DFT results

BeCoP₄Si₂ (I4̄)
functional: DFT (r2SCAN)
density ρ: 2.96 g/cm³
cohesive energy (E_coh): 4.24 eV atom⁻¹

Ni9GaGe2 (I4/mmm), I4/mmm order with 56% unlike pairs
functional: DFT (PBEsol)
volume per atom: 11.0 Å³ per atom

Cl₄Li₂Mg (Cmmm)
functional: WC
effective mass of electrons: 0.38 m_e

orthorhombic LaFeO3 (Pnma), Fe 2p3/2 core level
functional: hybrid DFT (HSE06)
VBM-referenced binding energy (BE): 707.01 eV

MgO₃Sn₂ (Pnma), Snᵢ
functional: r²SCAN with HSE06 band edges
remark: further charges may be stable
transition level ε(2+/0) measured from the VBM: 0.78 eV
transition level ε(2+/0) measured down from the CBM: 0.84 eV

InO₁₂Rb₄U₃ (I4/mmm)
functional: r²SCAN+U
distance to the convex hull: 25 meV atom⁻¹
density ρ: 7.16 g/cm³

Pd₆SSn₂ (P6̄2m)
functional: DFT (r2SCAN)
zz component of the Sn electric-field-gradient tensor in its principal axis system: 15.3 ×10²¹ V/m²
EFG asymmetry (Sn): 0.00
zz component of the S electric-field-gradient tensor in its principal axis system: -2.79 ×10²¹ V/m²
EFG asymmetry (S): 0.00
S quadrupolar coupling constant CQ (absolute value): 4.68 MHz
frequency of the uppermost S NQR line: 2.34 MHz

Ni(001) deposited on rock salt-type LiCl(001)
functional: r²SCAN+rVV10 with HSE06 band edges
n-type SBH: 3.48 eV

Hg2SiTe4 (Aem2)
functional: DFT (PBEsol)
volume per atom: 31.4 Å³ per atom

ordered Sr₀.₅Ca₀.₅MgF₄ (I4̄)
functional: DFT (r2SCAN)
distance to the convex hull: 67 meV atom⁻¹
cohesive energy (E_coh): 5.17 eV atom⁻¹
density ρ: 3.42 g/cm³

KCuZrSe3 (Cmcm), N on Se's site, site 8f at 0 0.38 0.55
functional: r²SCAN with HSE06 band edges
transition level ε(0/-) measured from the VBM: 0.00 eV
transition level ε(0/-) measured down from the CBM: 1.01 eV

C₂₃H₁₁F₅O₂S₂ (P1̄)
functional: MS0
calculated smallest direct gap: 1.683 eV

C₁₈H₁₄N₄O₂ (P1̄)
functional: r²SCAN+rVV10
hydrostatic pressure coefficient of the energy gap: -94.5 meV/GPa
calculated derivative of the band gap with respect to ln V: 1.23 eV
calculated direct-gap volume deformation potential aV: 1.03 eV
bulk modulus −V(∂P/∂V): 13.1 GPa

ordered Mg₀.₅Zn₀.₅In (P4/mmm)
functional: DFT (r2SCAN)
C_abs/V of a small sphere in water (400–700 nm): 4.2 μm²/μm³
C_abs/V of a small sphere in water (700–1350 nm): 1.3 μm²/μm³

B₆GaO₁₈Sr₆Y (R3̄)
functional: DFT (r2SCAN)
n(B 2p) per atom summed over filled states: 1.0
boron 2p band centre (filled states only, valence band top at zero): -4.01 eV
n(O 2p) per atom summed over filled states: 5.0
oxygen 2p band centre (filled states only, valence band top at zero): -2.31 eV

AlCo₆Fe₅ (Immm), (100) surface, terminated by AlCo6Fe5 over AlCo6Fe5
functional: DFT (r2SCAN)
vertical relaxation of surface iron (negative towards the centre of the slab): -0.03 Å
vertical relaxation of surface aluminum (negative towards the centre of the slab): 0.07 Å
vertical relaxation of surface cobalt (negative towards the centre of the slab): -0.08 Å

C₇H₁₂N₆ (P1̄)
functional: r²SCAN+rVV10
single-crystal elastic constant C44: 13.1 GPa
single-crystal elastic constant C55: 19.5 GPa
single-crystal elastic constant C66: 14.6 GPa
single-crystal elastic constant C14: 0.9 GPa
single-crystal elastic constant C15: 2.6 GPa
single-crystal elastic constant C16: -13.5 GPa

Sn5Ge3Si2 (Cm)
functional: DFT (LDA)
remark: doubtful: the gap is so narrow that the bands may be inverted
effective mass of electrons: 0.11 m_e

Ni₂RhW (Pmmn)
functional: DFT (r2SCAN)
DOS at the Fermi level: 0.90 per eV per atom

α-lithium orthoborate, Si_B, in the growth that favours it most
functional: r²SCAN with HSE06 band edges
E_form at the VBM (q = +1): -2.58 eV
E_form at the VBM (q = 0): 2.63 eV
E_form at the VBM (q = -1): 7.20 eV

glassy O₀.₆Sr₀.₂Ti₀.₂, Clᵢ, mean over sites
functional: hybrid DFT (HSE06)
remark: this method missed its lab check; a learned potential made the glass; only 1 of 6 sites gave a value
vertical trap level above the valence band edge for q = -1 → 0: 0.08 eV
vertical charge transition level below the CBM, charge -1 to 0: 4.92 eV

Mn5Sb4 (I4/m)
functional: DFT (r2SCAN)
single-crystal elastic constant C16: 3.1 GPa

apatite-type strontium fluorovanadate
functional: r²SCAN shifted to the HSE06 gap
long-wavelength refractive index: 1.85
optical dielectric constant: 3.42
n(589 nm): 1.89
birefringence Δn at long wavelengths: 0.001
birefringence at a wavelength of 589 nm: 0.001
reciprocal dispersive power: 34
experiment: refractive index 1.8576 (at 589 nm, middle principal value)

CMoTi (I4₁md), (110) surface, 7.5 Å film
functional: DFT (r2SCAN)
average nearest-neighbor distance: 2.038 Å
film thickness (nucleus to nucleus): 5.953 Å
closest atom–atom distance: 1.968 Å

Y5ScN6 (C2/m), O on N's site, site 8j at 0.24 0.34 0.75, in the growth that favours it most
functional: r²SCAN with HSE06 band edges
remark: further charges may be stable; Its formation energy is below zero at every Fermi level, so either the crystal takes up this defect in bulk, or a competing phase that would limit it isn't listed
E_form at the VBM (q = +1): -1.83 eV

high-temperature Ir₂LaSi₂
functional: DFT (r2SCAN)
ρa(300 K): 36 uOhm cm
electrical resistivity along the c axis at room temperature: 140 uOhm cm

Cs2NaVO4 (P21/m), holes
functional: r²SCAN+SOC
remark: The holes are so heavy that they may hop rather than move in bands, which the calculation assumes
thermoelectric power at room temperature and a carrier density of 1e+18 cm⁻³: 808 uV/K
thermoelectric power at room temperature and a carrier density of 1e+19 cm⁻³: 609 uV/K
thermoelectric power at room temperature and a carrier density of 1e+20 cm⁻³: 412 uV/K
thermoelectric power at room temperature and a carrier density of 1e+21 cm⁻³: 219 uV/K

LaRh₂Si₂ (I4/mmm), (001) surface, terminated by Si over 2 Rh
functional: DFT (r2SCAN)
electron work function: 4.69 eV

rubidium aluminate (I4̄2d)
functional: DD-r²SCANH with spin-orbit coupling
calculated band-gap energy: 7.82 eV

Co₂LiV (Fm3̄m)
functional: DFT (PBEsol)
volume per atom: 10.5 Å³ per atom

Ge₆SnTe₈ (R3̄), +1.5% shear strain between [11-20] and [0001]
functional: r²SCAN+rVV10
total energy per atom referenced to zero strain: 0.176 meV atom⁻¹
shear stress component: 0.126 GPa

ClMn₂O₄P (Pna2₁)
functional: r²SCAN+U
distance to the convex hull: 0.0 meV atom⁻¹
density ρ: 3.51 g/cm³